Calculated properties

amorphous Nb73Bi27 oxide; r2SCAN+rVV10 (remark: a learned potential made the glass); Cahill-Pohl minimum thermal conductivity at 300 K 0.70 W/(m K); Cahill-Pohl minimum thermal conductivity at high temperature 0.74 W/(m K); longitudinal speed of sound 3.86 km/s; transverse speed of sound 2.14 km/s
Be2SnGeP4 (I-4, #82); HSE06; computed least direct gap 1.85 eV; computed band gap with spin-orbit coupling 1.59 eV; computed least direct gap with spin-orbit coupling 1.81 eV
MgBeSn2P4 (I-4); HSE06; computed least direct gap 1.94 eV; computed band gap with spin-orbit coupling 1.84 eV; computed least direct gap with spin-orbit coupling 1.91 eV
Ce2PuO4Te (P4/mmm, #123); r2SCAN+U; nearest neighbours (Ce–O) 2.31 Å; nearest neighbours (Pu–O) 2.41 Å; nearest neighbours (Ce–Te) 3.50 Å